Computed values

Within HSE06 hybrid DFT, NiSr (No. 194) is found to have a unit-cell volume of 100.5 Å³ and a number of atoms in the cell of 4.

Fe(OH)3 (Cc) was studied in r²SCAN+U+rVV10, where its unit cell volume equals 207.2 Å³ and its number of atoms in the cell equals 28.

CuSrP (No. 187) was studied in PET-OMat-S (machine-learned potential), where its unit cell volume equals 63.04 Å³ and its number of formula units Z equals 1.

Within HSE06 hybrid DFT, TiZr₃O₈ (No. 121) is found to have a unit cell volume (24 atoms) of 263.3 Å³ and a volume per atom of 10.97 Å³.

Within DFT-LDA, ZnHgB4C2Si2 (Pm) is found to have a volume of the unit cell of 125.7 Å³ and a number of atoms in the cell of 10.

zinc-blende CdS (No. 216) was studied in DFT (PBEsol), where its unit-cell volume equals 198.6 Å³ and its number of formula units Z equals 4.

Within r2SCAN meta-GGA, ReNb₂Ti (No. 216) is found to have a unit-cell volume (16 atoms) of 263.2 Å³.

MnZr₂Si₂ (No. 12) was studied in HSE03, where its unit-cell volume (20 atoms) equals 322.7 Å³.

Cd5ZnS3Se3 (P3m1) was studied in r2SCAN meta-GGA, where its conventional cell volume (Z = 1) equals 313.6 Å³ and its volume per atom equals 26.14 Å³.

Within HSEsol, AgPt₂Zr (No. 139) is found to have a cell volume V of 130.2 Å³ and a number of atoms in the cell of 8.

Cd₂TeS (No. 115) was studied in CHGNet 0.3.0+D3(BJ) (machine-learned potential), where its conventional cell volume (4 atoms) equals 119.2 Å³.

Within r²SCAN+U, Rb3NiNp2O9 (P-3m1) is found to have a conventional cell volume of 219.0 Å³ and a number of atoms in the cell of 15.